With r2SCAN, we obtain for BaCs2XeO6 (space group #225) a net moment of 0.00 μB/formula unit.
Calculations on Y3NiGe2 (space group Pnma) with r²SCAN+rVV10 (remark: the magnetic order is undecided) yield a magnetic moment of 0.9 μB/formula unit.
Calculations on In2CdSeS3 (space group #44) with r2SCAN yield a net magnetic moment of 0.00 μB per formula unit.
With r²SCAN+U+rVV10, we obtain for Mn2SrO4 (space group #166) (remark: the magnetic order is undecided) a total magnetic moment of 0.00 μB per formula unit.
Calculations on Co2NiO6 (space group #162) with r2SCAN yield a magnetic moment of 0.00 μB/formula unit.
With r²SCAN+U, we obtain for MnCd2SbO6 (space group #12) a net magnetic moment per formula unit of 0.00 μB.
With r2SCAN, we obtain for Li8SiO6 (space group #185) a magnetic moment of 0.00 μB per formula unit.
With r²SCAN+rVV10, we obtain for SnGeTe2 (space group #6) a net moment of 0.00 μB per formula unit.